Crystal  Space group  Theory  Result
ZrMg2N2  P-3m1  DFT-HSE06  volume of the unit cell (Z = 1) 68.02 Å³
InAu3  Pm-3m  r2SCAN+rVV10  unit-cell volume (Z = 1) 72.83 Å³; volume per atom 18.21 Å³
In2B3PSb4  R3m  PW91  volume of the conventional unit cell (hexagonal axes, 30 atoms) 684.5 Å³; volume per atom 22.82 Å³
Bi2S2Se  R-3m  rVV10  unit cell volume (hexagonal axes) 418.4 Å³; number of formula units Z 3; volume per atom 27.89 Å³
rock salt LaSb  Fm-3m  BEEF-vdW  unit cell volume (Z = 4) 284.8 Å³; volume per atom 35.60 Å³
AlCu2Mo  F-43m  DFT-PBEsol  unit cell volume 211.0 Å³; number of atoms in the cell 16
ZnRuZr2  P4/mmm  DFT (LDA)  volume of the unit cell (4 atoms) 67.75 Å³; volume per atom 16.94 Å³
Si2CGe  R3m  DFT-PBEsol  unit cell volume (hexagonal axes, 12 atoms) 176.4 Å³